DFT results

CuBC4N4 (space group P-43m)
functional: an optimally tuned hybrid (PBE-based, with a spin-orbit correction)
calculated Eg,dir − Eg,fund (OT hybrid functional): 0.13 eV